Calculated properties

We ran r2SCAN on Hf2ZrZn9 (R-3m) (remark: metallic, and in good metals electrons carry most of the heat) and found that its Pugh's ratio B/G is 1.93, its longitudinal sound velocity v<sub>L</sub> is 4.69 km s⁻¹, its transverse elastic wave velocity v<sub>t</sub> is 2.60 km s⁻¹, its average sound speed v<sub>avg</sub> is 2.90 km s⁻¹, its Debye temperature is 345 K and its theoretical minimum κ<sub>L</sub> is 0.88 W/(m K). We ran r2SCAN on TiNiPdGa (F-43m) (remark: metallic, and in good metals electrons carry most of the heat) and found that its Pugh's ratio B/G is 6.23, its longitudinal sound velocity v<sub>L</sub> is 5.01 km s⁻¹, its transverse elastic wave velocity v<sub>t</sub> is 1.82 km s⁻¹, its average sound speed v<sub>avg</sub> is 2.07 km s⁻¹, its Debye temperature is 257 K and its theoretical minimum κ<sub>L</sub> is 0.84 W/(m K). We ran r2SCAN on InGaO3 (R-3) and found that its Pugh's ratio B/G is 2.50, its longitudinal sound velocity v<sub>L</sub> is 6.68 km s⁻¹, its transverse elastic wave velocity v<sub>t</sub> is 3.41 km s⁻¹, its average sound speed v<sub>avg</sub> is 3.82 km s⁻¹, its Debye temperature is 510 K and its theoretical minimum κ<sub>L</sub> is 1.5 W/(m K). We ran r2SCAN on Ba2Cr3As2O2 (I4/mmm) (remark: metallic, and in good metals electrons carry most of the heat) and found that its Pugh's ratio B/G is 1.63, its longitudinal sound velocity v<sub>L</sub> is 4.76 km s⁻¹, its transverse elastic wave velocity v<sub>t</sub> is 2.76 km s⁻¹, its average sound speed v<sub>avg</sub> is 3.07 km s⁻¹, its Debye temperature is 341 K and its theoretical minimum κ<sub>L</sub> is 0.80 W/(m K). We ran r2SCAN on CaPt<sub>2</sub>Ga<sub>2</sub> (P4/nmm) (remark: metallic, and in good metals electrons carry most of the heat) and found that its Pugh's ratio B/G is 3.72, its longitudinal sound velocity v<sub>L</sub> is 3.98 km s⁻¹, its transverse elastic wave velocity v<sub>t</sub> is 1.77 km s⁻¹, its average sound speed v<sub>avg</sub> is 2.00 km s⁻¹, its Debye temperature is 225 K and its theoretical minimum κ<sub>L</sub> is 0.60 W/(m K). We ran r2SCAN on V<sub>4</sub>Ge<sub>2</sub>C (Pbam) (remark: metallic, and in good metals electrons carry most of the heat) and found that its Pugh's ratio B/G is 1.74, its longitudinal sound velocity v<sub>L</sub> is 7.02 km s⁻¹, its transverse elastic wave velocity v<sub>t</sub> is 4.00 km s⁻¹, its average sound speed v<sub>avg</sub> is 4.45 km s⁻¹, its Debye temperature is 566 K and its theoretical minimum κ<sub>L</sub> is 1.5 W/(m K). We ran r2SCAN on La8Si5Sb (I-4) (remark: metallic, and in good metals electrons carry most of the heat) and found that its Pugh's ratio B/G is 1.80, its longitudinal sound velocity v<sub>L</sub> is 4.09 km s⁻¹, its transverse elastic wave velocity v<sub>t</sub> is 2.31 km s⁻¹, its average sound speed v<sub>avg</sub> is 2.57 km s⁻¹, its Debye temperature is 247 K and its theoretical minimum κ<sub>L</sub> is 0.51 W/(m K). We ran r²SCAN+rVV10 on LaSnS (P4/nmm) (remark: metallic, and in good metals electrons carry most of the heat) and found that its Pugh's ratio B/G is 1.76, its longitudinal sound velocity v<sub>L</sub> is 4.53 km s⁻¹, its transverse elastic wave velocity v<sub>t</sub> is 2.58 km s⁻¹, its average sound speed v<sub>avg</sub> is 2.87 km s⁻¹, its Debye temperature is 286 K and its theoretical minimum κ<sub>L</sub> is 0.61 W/(m K). When Co<sub>3</sub>(PO<sub>4</sub>)<sub>2</sub>·H<sub>2</sub>O (P2<sub>1</sub>/c) is calculated with r²SCAN+U, the Pugh's ratio B/G is 2.39, the longitudinal sound velocity v<sub>L</sub> is 5.62 km s⁻¹, the transverse elastic wave velocity v<sub>t</sub> is 2.91 km s⁻¹, the average sound speed v<sub>avg</sub> is 3.26 km s⁻¹, the Debye temperature is 435 K and the theoretical minimum κ<sub>L</sub> is 1.3 W/(m K). When TiCuGa (P6<sub>3</sub>/mmc) is calculated with r2SCAN (remark: metallic, and in good metals electrons carry most of the heat), the Pugh's ratio B/G is 1.63, the longitudinal sound velocity v<sub>L</sub> is 5.93 km s⁻¹, the transverse elastic wave velocity v<sub>t</sub> is 3.44 km s⁻¹, the average sound speed v<sub>avg</sub> is 3.82 km s⁻¹, the Debye temperature is 468 K and the theoretical minimum κ<sub>L</sub> is 1.2 W/(m K). We ran r2SCAN on Mg<sub>16</sub>Al<sub>13</sub> (Cm) (remark: metallic, and in good metals electrons carry most of the heat) and found that its Pugh's ratio B/G is 2.05, its longitudinal sound velocity v<sub>L</sub> is 6.45 km s⁻¹, its transverse elastic wave velocity v<sub>t</sub> is 3.51 km s⁻¹, its average sound speed v<sub>avg</sub> is 3.91 km s⁻¹, its Debye temperature is 433 K and its theoretical minimum κ<sub>L</sub> is 1.0 W/(m K). We ran r2SCAN on LiLaCe<sub>2</sub>N<sub>4</sub> (Cmcm) and found that its Pugh's ratio B/G is 2.22, its longitudinal sound velocity v<sub>L</sub> is 5.64 km s⁻¹, its transverse elastic wave velocity v<sub>t</sub> is 2.99 km s⁻¹, its average sound speed v<sub>avg</sub> is 3.34 km s⁻¹, its Debye temperature is 405 K and its theoretical minimum κ<sub>L</sub> is 1.1 W/(m K).